Q: What does r2SCAN give for MnNi$_{7}$ [Fm$\bar{3}$m]?
A: The volume of the conventional unit cell (32 atoms) is 346.6 Å³.

Q: What does LDA give for bcc Au?
A: The cell volume V (2 atoms) is 33.25 Å³.

Q: What does PET-OMAD-S (machine-learned potential) give for cubic KTaO$_{3}$?
A: The unit-cell volume (Z = 1) is 63.28 Å³.

Q: What does r2SCAN give for CsMgPdF$_{5}$ [Imma]?
A: The unit-cell volume (32 atoms) is 515.8 Å³ and the volume per atom is 16.12 Å³.

Q: What does r2SCAN+U give for Cs$_{3}$GaNb$_{4}$W$_{4}$O$_{24}$ [P1]?
A: The unit-cell volume is 1136 Å³ and the number of formula units Z is 2.

Task: estimate the PET-OMat-S (machine-learned potential) result for TiMo$_{2}$Al [F$\bar{4}$3m].
Answer: volume of the unit cell (Z = 4) 250.5 Å³

Q: What does r2SCAN+rVV10 give for Zn$_{3}$Ti$_{2}$O$_{7}$ [Cmc2$_{1}$]?
A: The volume of the unit cell is 484.3 Å³ and the number of atoms in the cell is 48.

Task: estimate the r2SCAN result for CaCuBi [F$\bar{4}$3m].
Answer: volume of the unit cell (Z = 4) 294.0 Å³

Task: estimate the PBE result for NbAl$_{5}$ [R$\bar{3}$c].
Answer: volume of the conventional unit cell (hexagonal axes) 591.2 Å³, number of atoms in the cell 36 and volume per atom 16.42 Å³

Task: estimate the LDA result for SnSe [I4/mmm].
Answer: cell volume (Z = 4) 211.9 Å³

Task: estimate the r2SCAN result for Hf$_{2}$MnHg$_{2}$ [I4/mmm].
Answer: unit-cell volume 191.4 Å³ and number of formula units Z 2

Task: estimate the rSCAN result for ScInAlN$_{3}$ [Imm2].
Answer: volume of the conventional unit cell 129.9 Å³ and number of formula units Z 2

Q: What does PBEsol give for NaAuF4 [P4/mmm]?
A: The unit cell volume (6 atoms) is 115.2 Å³.

Task: estimate the LDA result for K2Na2SeTe [P4mm].
Answer: volume of the conventional unit cell (6 atoms) 176.5 Å³

Q: What does rSCAN give for LaO$_{2}$ [Fm$\bar{3}$m]?
A: The cell volume V is 187.6 Å³ and the number of formula units Z is 4.

Task: estimate the PET-OMat-S (machine-learned potential) result for Hf$_{3}$Ti$_{4}$N$_{7}$ [Immm].
Answer: cell volume V (Z = 2) 297.1 Å³

Q: What does r2SCAN+D4 give for BiHgSbS$_{4}$ [C2/m]?
A: The cell volume is 711.8 Å³ and the number of atoms in the cell is 28.

Q: What does HSE06 give for Zn$_{2}$Sn$_{2}$As$_{3}$Sb [C2]?
A: The unit cell volume is 431.6 Å³ and the number of formula units Z is 2.

Task: estimate the vdW-DF-C09 result for chalcopyrite ZnSnAs$_{2}$.
Answer: volume of the unit cell (16 atoms) 408.5 Å³

Task: estimate the MACE-MPA-0 (machine-learned potential) result for MoZrCrRu [P4mm].
Answer: volume of the unit cell 62.34 Å³ and number of formula units Z 1

Q: What does PET-OMAD-S (machine-learned potential) give for Hf3Ti3AlIn [Pmm2]?
A: The unit cell volume (8 atoms) is 150.8 Å³.

Task: estimate the rigid-ion Morse (force field) result for LiScZn$_{2}$O$_{4}$ [P4/mmm].
Answer: cell volume 85.73 Å³, number of formula units Z 1 and volume per atom 10.72 Å³

Task: estimate the MACE-MPA-0 (machine-learned potential) result for SrNb$_{3}$S$_{6}$ [R3m].
Answer: unit cell volume (hexagonal axes, 30 atoms) 600.5 Å³

Q: What does r2SCAN give for wurtzite BeSe [P6$_{3}$mc]?
A: The unit cell volume is 69.12 Å³ and the number of formula units Z is 2.